DFT results

1. C7H5IO2 (P21): HSE06+D3 conventional cell volume 361.9 Å³, number of atoms in the cell 30